DFT results

Calculations on In3GaAlAsSb4 in Pm with HSE06 (remark: doubtful: it includes the strain energy of another functional's geometry) yield a mixing enthalpy with respect to R3m In4AlAsSb4 and R3m Ga4AlAsSb4 of 12.41 meV/atom.